SrCdMn₂F₈ (space group Cmmm) was studied in r2SCAN+U, where its electron mass parallel to the a-axis equals 0.57 m0, its c-axis electron effective mass equals 0.57 m0 and its electron effective mass along b equals 0.58 m0.
Within r²SCAN, CuAuGa₂O₄ (space group P6̄m2) is found to have an electron effective mass in the ab plane of 0.56 m0 and a c-axis electron effective mass of 0.35 m0.
Within r2SCAN+rVV10, CuAl₅Te₈ (space group C2) is found to have an electron effective mass at 6° from c* of 0.26 m0 and an electron mass transverse to that direction of 0.31 m0.
RbCuCl₂ (space group R3̄m) was studied in r2SCAN+rVV10, where its electron effective mass in the ab plane equals 0.80 m0 and its c-axis electron effective mass equals 0.49 m0.
CsRhP₂S₇ (space group C2) was studied in r2SCAN+rVV10, where its electron m* at 2° relative to the a axis equals 1.1 m0, its electron effective mass along b equals 1.5 m0 and its electron effective mass at 2° from c* equals 3.1 m0.
Within r²SCAN, junitoite (CaZn₂Si₂O₇·H₂O) is found to have a c-axis electron effective mass of 0.45 m0, an electron mass parallel to the a-axis of 0.46 m0 and an electron effective mass along b of 0.46 m0.
Within r²SCAN, CaSnWO6 (space group P-31c) is found to have an electron effective mass in the ab plane of 0.61 m0 and a c-axis electron effective mass of 38 m0.
C10H14Cl3NO5 (space group P21) was studied in r2SCAN+rVV10, where its electron m* at 2° relative to the a axis equals 5.6 m0, its electron effective mass along b equals 9.7 m0 and its electron effective mass at 2° from c* equals 16 m0.
Within r2SCAN+rVV10, ScUSe₄ (space group P2/m) is found to have an electron effective mass along b of 2.9 m0 and a c-axis electron effective mass of 3.4 m0.
Within r2SCAN+U, AcNiPuO₆ (space group P312) is found to have an electron effective mass in the ab plane of 28 m0 and a c-axis electron effective mass of 42 m0.
ZnMnSnO₄ (space group P4₁22) was studied in r2SCAN+U, where its electron effective mass in the ab plane equals 0.28 m0 and its c-axis electron effective mass equals 0.29 m0.
Within r2SCAN+rVV10, C₃₀H₁₈F₄ (space group P1̄) is found to have a conduction-band effective mass at 19° from the c axis of 1.6 m0, an electron m* at 4° relative to the a axis of 3.7 m0 and an electron effective mass m* along a direction tilted 18° from the reciprocal axis b* of 22 m0.
Within r2SCAN+rVV10, CuP4Se4I (space group Cmce) is found to have an electron mass parallel to the a-axis of 1.0 m0, an electron effective mass along b of 1.7 m0 and a c-axis electron effective mass of 3.0 m0.
Within r²SCAN, RbEr₂Cu₃Se₅ (space group Cmcm) is found to have an electron mass parallel to the a-axis of 0.24 m0, an electron effective mass along b of 1.1 m0 and a c-axis electron effective mass of 1.5 m0.
La(OH)₂Cl (space group Pnma) was studied in r²SCAN, where its electron effective mass along b equals 1.7 m0, its electron mass parallel to the a-axis equals 4.3 m0 and its c-axis electron effective mass equals 6.0 m0.
CsKGeF6 (space group P312) was studied in r²SCAN, where its electron effective mass in the ab plane equals 0.62 m0 and its c-axis electron effective mass equals 0.61 m0.